Computed values

| Compound | Space group | Theory | Result |
|---|---|---|---|
| monoclinic Bi1 O8 Sb1 Sc2 | P2/c | r2SCAN+rVV10 | unit cell volume (24 atoms) 288.5 Å³ |
| spinel CdGa₂O₄ | Fd3̄m | DFT-PBEsol | volume of the unit cell (56 atoms) 644.3 Å³ |